Task: estimate the DFT-r2SCAN result for CaYNi₂Si₄ (space group Amm2, no. 38).
Answer: intraband plasma frequency 4.89 eV, rms Fermi velocity ⟨v_F²⟩^(1/2) 6.79 ×10⁵ m/s, ρλ 14.2 ×10⁻¹⁶ Ω m², lowest free-carrier plasma energy 3.67 eV, ωp,max 5.72 eV and ρλ product along the best axis 10.1 ×10⁻¹⁶ Ω m²

Q: What does DFT-r2SCAN give for LaPd₉Cu₃ (space group C2/m, no. 12)?
A: The intraband plasma frequency is 3.28 eV, the rms Fermi velocity ⟨v_F²⟩^(1/2) is 3.05 ×10⁵ m/s, the ρλ is 15.8 ×10⁻¹⁶ Ω m², the lowest free-carrier plasma energy is 2.98 eV, the ωp,max is 3.55 eV and the ρλ product along the best axis is 14.0 ×10⁻¹⁶ Ω m².

Q: What does DFT-r2SCAN give for Pd₃Cd₂In₂ (space group R-3m, no. 166)?
A: The intraband plasma frequency is 6.00 eV, the rms Fermi velocity ⟨v_F²⟩^(1/2) is 9.30 ×10⁵ m/s, the ρλ is 13.4 ×10⁻¹⁶ Ω m², the lowest free-carrier plasma energy is 4.78 eV, the ωp,max is 6.53 eV and the ρλ product along the best axis is 11.7 ×10⁻¹⁶ Ω m².

Task: estimate the DFT-r2SCAN result for Ag2In6Sn (space group C2/m).
Answer: intraband plasma frequency 6.06 eV, rms Fermi velocity ⟨v_F²⟩^(1/2) 10.1 ×10⁵ m/s, ρλ 14.1 ×10⁻¹⁶ Ω m², lowest free-carrier plasma energy 5.85 eV, ωp,max 6.33 eV and ρλ product along the best axis 13.2 ×10⁻¹⁶ Ω m²

Q: What does DFT-r2SCAN give for Sr₂Rh₃Ir₂B₄ (space group Fmmm, no. 69)?
A: The intraband plasma frequency is 3.29 eV, the rms Fermi velocity ⟨v_F²⟩^(1/2) is 4.17 ×10⁵ m/s, the ρλ is 21.4 ×10⁻¹⁶ Ω m², the lowest free-carrier plasma energy is 3.01 eV, the ωp,max is 3.58 eV and the ρλ product along the best axis is 19.2 ×10⁻¹⁶ Ω m².

Task: estimate the DFT-r2SCAN result for Y₅In₄ (space group P6₃/mcm, no. 193).
Answer: intraband plasma frequency 1.84 eV, rms Fermi velocity ⟨v_F²⟩^(1/2) 2.45 ×10⁵ m/s, ρλ 39.9 ×10⁻¹⁶ Ω m², lowest free-carrier plasma energy 1.48 eV, ωp,max 2.41 eV and ρλ product along the best axis 24.5 ×10⁻¹⁶ Ω m²

Q: What does DFT-r2SCAN give for Na2TlIn6 (space group R-3m)?
A: The intraband plasma frequency is 4.89 eV, the rms Fermi velocity ⟨v_F²⟩^(1/2) is 8.14 ×10⁵ m/s, the ρλ is 17.9 ×10⁻¹⁶ Ω m², the lowest free-carrier plasma energy is 4.39 eV, the ωp,max is 5.74 eV and the ρλ product along the best axis is 14.2 ×10⁻¹⁶ Ω m².

Task: estimate the DFT-r2SCAN result for Ti₄Al₅ (space group I4/mmm, no. 139).
Answer: intraband plasma frequency 2.59 eV, rms Fermi velocity ⟨v_F²⟩^(1/2) 2.39 ×10⁵ m/s, ρλ 19.3 ×10⁻¹⁶ Ω m², lowest free-carrier plasma energy 2.00 eV, ωp,max 3.47 eV and ρλ product along the best axis 11.5 ×10⁻¹⁶ Ω m²

Task: estimate the r2SCAN+rVV10 result for Y₄Sb₂TeSe (space group P2/m, no. 10).
Answer: intraband plasma frequency 4.24 eV, rms Fermi velocity ⟨v_F²⟩^(1/2) 7.32 ×10⁵ m/s, ρλ 20.8 ×10⁻¹⁶ Ω m², lowest free-carrier plasma energy 4.08 eV, ωp,max 4.39 eV and ρλ product along the best axis 19.6 ×10⁻¹⁶ Ω m²

Q: What does DFT-r2SCAN give for CrFe₁₄Zn (space group Cmmm, no. 65)?
A: The intraband plasma frequency is 4.08 eV, the rms Fermi velocity ⟨v_F²⟩^(1/2) is 3.83 ×10⁵ m/s, the ρλ is 13.7 ×10⁻¹⁶ Ω m², the lowest free-carrier plasma energy is 3.96 eV, the ωp,max is 4.24 eV and the ρλ product along the best axis is 12.5 ×10⁻¹⁶ Ω m².

Q: What does DFT-r2SCAN give for GeV4Se8 (space group I-4m2)?
A: The intraband plasma frequency is 1.37 eV, the rms Fermi velocity ⟨v_F²⟩^(1/2) is 1.96 ×10⁵ m/s, the ρλ is 93.5 ×10⁻¹⁶ Ω m², the lowest free-carrier plasma energy is 1.29 eV, the ωp,max is 1.40 eV and the ρλ product along the best axis is 77.9 ×10⁻¹⁶ Ω m².

Q: What does DFT-r2SCAN give for HfNbSi2As2 (space group P4mm)?
A: The intraband plasma frequency is 3.66 eV, the rms Fermi velocity ⟨v_F²⟩^(1/2) is 5.81 ×10⁵ m/s, the ρλ is 22.8 ×10⁻¹⁶ Ω m², the lowest free-carrier plasma energy is 2.07 eV, the ωp,max is 4.24 eV and the ρλ product along the best axis is 17.2 ×10⁻¹⁶ Ω m².